Computed values

NdPaC2 (R-3m, #166), (10-14) face by r2SCAN -> surface formation energy 0.95 J m⁻²
CrCoP (Pnma), (001) surface, 13.1 Å film by PBEsol -> surface formation energy 2.56 J m⁻²
Ba2PtPd (P21/m, #11), (100) face, film 17.1 angstroms in thickness by MACE-MPA-0 (machine-learned potential) -> surface formation energy 0.48 J m⁻²
NaAlGe (P4/nmm, #129), (100) face, outermost layer half a plane of NaAlGe, subsurface NaAlGe by r2SCAN -> surface formation energy 0.65 J m⁻²
SrRhGa (P4/nmm, #129), (100) face, film 17.4 angstroms in thickness by PET-MAD-S 1.6 (machine-learned potential) -> surface formation energy 0.97 J m⁻²
Rb2NaRhBr6 (P-3m1, #164), (10-10) face, film 12.7 angstroms in thickness by PET-MAD-S 1.6 (machine-learned potential) -> surface formation energy 0.11 J m⁻²
Mo3Mn (P4/mmm, #123), (114) face by r2SCAN -> surface formation energy 2.82 J m⁻²
Ca2Al2Sn2O9 (Pbcn, #60), (101) face by r2SCAN -> surface formation energy 1.77 J m⁻²
ScPt7Si2 (I4/mmm, #139), (114) face by r2SCAN -> surface formation energy 1.86 J m⁻²
Sc2Zr2C2NHF (R3m, #160), (0001) face by r2SCAN -> surface formation energy 0.20 J m⁻²
Ti7F27 (P1, #1), (101) face by r2SCAN+U+rVV10 (remark: may be polar) -> surface formation energy 0.28 J m⁻²
Bi2Se (P-3m1, #164), (10-14) face by r2SCAN+rVV10 -> surface formation energy 0.38 J m⁻²